First-principles data

Q: What does EAM (force field) give for Al3CuPt (space group P3m1) (remark: doubtful: it relaxed to a cell whose proportions differ from the given one's by over 8%)?
A: The volume of the conventional unit cell is 78.94 Å³ and the number of formula units Z is 1.

Q: What does r²SCAN give for NbZr5C6 (space group C2/m)?
A: The volume of the conventional unit cell is 305.3 Å³ and the number of atoms in the cell is 24.

Task: estimate the r²SCAN result for In7Ni3 (space group Im-3m).
Answer: volume of the conventional unit cell 774.4 Å³ and number of atoms in the cell 40

Task: estimate the PBE+D3(BJ) result for Sn2S3Se (space group P3m1).
Answer: volume of the conventional unit cell 139.2 Å³ and number of formula units Z 1

Task: estimate the LDA result for PtAg (space group P4/nmm).
Answer: volume of the conventional unit cell 61.04 Å³, number of formula units Z 2 and volume per atom 15.26 Å³

Q: What does r²SCAN+U give for 2H-barium cobaltate (space group P63/mmc)?
A: The volume of the conventional unit cell (Z = 2) is 132.4 Å³ and the volume per atom is 13.24 Å³.

Task: estimate the PET-OMat-S (machine-learned potential) result for CoV3TiZr (space group R3m).
Answer: volume of the conventional unit cell (hexagonal axes, Z = 3) 271.6 Å³ and volume per atom 15.09 Å³

Task: estimate the GGA-PBEsol result for VCsTe3 (space group C2221).
Answer: volume of the conventional unit cell (Z = 4) 647.9 Å³ and volume per atom 32.40 Å³